Compound & Space group & System & Theory & Surface EA [eV] \\
\hline
HfZrO4 & P-4m2 & (102) surface, ending in half a plane of O over half a plane of O and Hf, from the bulk band edges & r2SCAN & 3.45 \\